Calculated properties

crystal; space group; theory; volume of the conventional unit cell (Z = 2) [Å³]
MoLi4O5; P-1; DFT-r2SCAN; 175.6